Simulation summary

compound; symmetry; method; result
Pa3AgN4SeS; R3m; HSE06; "unit cell volume (hexagonal axes) 522.0 Å³; number of formula units Z 3"
Cs3SnTe3; C2/c; HSEsol; "unit cell volume (Z = 8) 2560 Å³; volume per atom 45.72 Å³"